Calculated properties

## LaP3O9 (C2221)
HSE06 with spin-orbit coupling results
valley splitting of the valence edge in HSE06: 0.000 meV
share of Rashba's pattern in the conduction edge's spins in HSE06: 0.00 %
share of Rashba's pattern in the valence edge's spins in HSE06: 0.00 %